First-principles data

## LiNaS [Pnma, #62]
r²SCAN+rVV10 results
magnetic moment per formula unit: 0.00 μB

## Al2As4Ca3 [C2/c, #15]
HSE06 hybrid DFT results
net moment m per formula unit: 0.00 μB

## Br2CdSeSn [Pnma, #62]
r²SCAN+rVV10 results
magnetic moment: 0.00 μB per formula unit

## BiAl(BO3)2 [R-3c]
r2SCAN meta-GGA results
total spin moment per formula unit: 0.00 μB

## Se4SnZr [P2/m, #10]
rev-vdW-DF2 results
total magnetic moment: 0.00 μB per formula unit

## Sc2ON [P63/mmc]
r2SCAN meta-GGA results
total spin moment per formula unit: 0.00 μB

## FePd3 [R-3m, #166]
r2SCAN meta-GGA results
magnetic moment: 4.09 μB per formula unit

## IrTl [P4/mmm, #123]
r²SCAN+rVV10 results
total spin moment: 0.00 μB/formula unit

## Hf2Ir4MgZr [R-3m, #166]
r2SCAN meta-GGA results
net moment m per formula unit: 1.4 μB

## CuO3Sn2 [I4/mmm, #139]
r²SCAN+rVV10 results
net magnetic moment: 0.00 μB per formula unit

## BiIrO4 [P21/c, #14]
r²SCANh results
net moment m per formula unit: 0.00 μB

## CoLa8NiRu2 [P2/m, #10]
r2SCAN meta-GGA results
magnetic moment: 0.00 μB/formula unit